Q: What does r2SCAN+U give for Ti2O3F (Pmn21)?
A: The F-site Vzz is -6.65 ×10²¹ V/m² and the EFG asymmetry parameter η at the F site is 0.88.